Within PBE, the (110) surface of AlN (F-43m) (9.3 Å film) is found to have a surface energy σ of 2.22 J/m2.
a (100)-oriented tungsten digermanide surface (I4/mmm) (8.4 Å thick layer) was studied in PBE, where its surface energy σ equals 1.86 J/m2.
Within r2SCAN, the (011) surface of SmCoO3 (Pnma) (no spin) is found to have a surface energy σ of 2.13 J/m2.
Within PBE, a (11-20)-oriented NbTaN2 surface (P-6m2) (7.4 Å thick layer) is found to have a surface energy σ of 2.95 J/m2.
a (11-20)-oriented HfSiC2 surface (R3m) (11.5 Å thick layer) was studied in PBE (remark: doubtful: it includes the strain energy of another functional's geometry), where its surface energy σ equals 1.19 J/m2.
Within PBE, a (010)-oriented W3Ge2Si4 surface (Fmm2) (20.6 Å thick layer) (remark: doubtful: it includes the strain energy of another functional's geometry) is found to have a surface energy σ of 1.87 J/m2.
Within PBEsol, a (010)-oriented TiGeSi surface (C2/c) (4.2 Å thick layer) is found to have a surface energy σ of 1.71 J/m2.
a (110)-oriented TaTiSi4 surface (F222) (8.3 Å thick layer) was studied in LDA (remark: doubtful: it includes the strain energy of another functional's geometry), where its surface energy σ equals 2.77 J/m2.
Within PBE, a (110)-oriented ruthenium dioxide surface (Pa-3) (3.4 Å thick layer) (remark: doubtful: it includes the strain energy of another functional's geometry) is found to have a surface energy σ of 1.29 J/m2.
a (001)-oriented wolframite-type zinc tungstate surface (10.0 Å thick layer) was studied in PET-MAD-S 1.6 (machine-learned potential), where its surface energy σ equals 1.02 J/m2.
a (010)-oriented V2BN surface (Cmcm) was studied in r2SCAN+rVV10, where its surface energy σ equals 1.84 J/m2.
Within MACE-MPA-0 (machine-learned potential), a (010)-oriented zinc germanium nitride surface (P21/c) (6.4 Å thick layer) is found to have a surface energy σ of 1.28 J/m2.
Within r2SCAN+rVV10, a (100)-oriented strontium imide surface (Pnma) (remark: perhaps lowered by a distortion) is found to have a surface energy σ of 0.69 J/m2.
Within r2SCAN+rVV10, a (001)-oriented NbBa2O4 surface (I4/mmm) is found to have a surface energy σ of 0.64 J/m2.
Within r2SCAN, a (105)-oriented Rh2LaGe2 surface (I4/mmm) is found to have a surface energy σ of 1.25 J/m2.
a (0001)-oriented ThBa2N2 surface (P-3m1) was studied in r2SCAN+rVV10, where its surface energy σ equals 0.48 J/m2.
a (001)-oriented CrB-type strontium monosilicide surface (Cmcm) (6.1 Å thick layer) was studied in PBE, where its surface energy σ equals 0.71 J/m2.
Within optB86b-vdW, the (0001) surface of hcp Pd (P63/mmc) (11.4 Å film) is found to have a surface energy σ of 1.67 J/m2. In experiments on Pd (fcc, Fm-3m), the mean surface energy is 2.1 J/m².
The (0001) surface of CaAlGeH (R-3m) was studied in r2SCAN+rVV10, where its surface energy σ equals 0.60 J/m2.
a (210)-oriented PaTe surface (Pm-3m) was studied in r2SCAN+rVV10, where its surface energy σ equals 1.04 J/m2.
a (100)-oriented MgAs2O6 surface (P42/mnm) (4.5 Å thick layer) was studied in MACE-MPA-0 (machine-learned potential), where its surface energy σ equals 0.45 J/m2.
Within r2SCAN+rVV10, a (001)-oriented tantalum phosphide surface (I41md) is found to have a surface energy σ of 2.93 J/m2.
a (10-11)-oriented hexagonal rhodium monoboride surface was studied in r2SCAN, where its surface energy σ equals 2.03 J/m2.
Within r2SCAN, the (110) surface of Sc2Au3 (I4/mmm) is found to have a surface energy σ of 1.18 J/m2.